r2SCAN run on CV2 (Pbcn), +1% uniaxial strain along [100] finished: longest center-to-vertex distance in the V coordination polyhedron = 2.038 Å, mean transverse strain ε_trans = -0.270 %